Formula  Space group  System  Functional  Result
InAl3P4  Amm2  on the lattice of GaAl3P4  HSE06  mean electron mass 0.31 electron masses
NpBaLiO5  No. 15  -  r2SCAN  calculated band gap 1.27 eV
PtCa2O4  No. 61  -  r2SCAN  r2SCAN gap without the coupling 1.26 eV
Ti4O5  No. 87  -  spin-polarised G0W0 from HSE06  margin from the conduction edge up to the lowest empty d level by G0W0 from HSE06 0.00 eV